| Formula | Space group | Theory | Result |
|---|---|---|---|
| TiMoPd | #129 | PET-OMAD-S (machine-learned potential) | unit cell volume (Z = 2) 90.83 Å³ |
| PtNi | #166 | HISS | unit cell volume (hexagonal axes) 81.24 Å³; number of atoms in the cell 6 |